First-principles data

Task: estimate the vdW-DF-C09 result for Ta-site Nb in LaTa4O12 (Im-3m) (1 in 8) (remark: doubtful: it includes the strain energy of another functional's geometry).
Answer: substitution energy 0.77 eV

Q: What does r2SCAN+rVV10 give for Ba3TeSe2 (Immm)?
A: The field gradient Vzz (Te) is 2.49 ×10²¹ V/m², the field gradient's asymmetry (Te) is 0.72, the field gradient Vzz (Se) is 1.26 ×10²¹ V/m² and the field gradient's asymmetry (Se) is 0.49.

Q: What does r²SCAN give for CaPdCuP2 (I-4m2)?
A: The shear modulus is 54.2 GPa, the Young's modulus is 140 GPa, the Poisson ratio is 0.29, the density is 5.63 g/cm³, the hydrostatic bulk modulus is 111 GPa and the universal anisotropy index is 0.41.

Task: estimate the r²SCAN result for CaY2O4 (Pnma).
Answer: rms displacement at 298 K (O, a) 0.090 Å, rms displacement at 298 K (O, b) 0.077 Å and rms displacement at 298 K (O, c) 0.084 Å